Computed values

When CaYCuSi3 (space group Fmmm) is calculated with r2SCAN, the avg. Bader charge (Ca) is 1.38 e, the avg. Bader charge (Y) is 1.67 e, the avg. Bader charge (Cu) is -0.68 e and the avg. Bader charge (Si) is -0.79 e. We ran r²SCAN+rVV10 with HSE06 band edges on a H interstitial defect (H_i) in Al2TeSe2 (space group I4_1md) (in the growth environment that most promotes this defect) and found that its formation energy ΔE_f with the Fermi level at the center of the bandgap is 1.49 eV.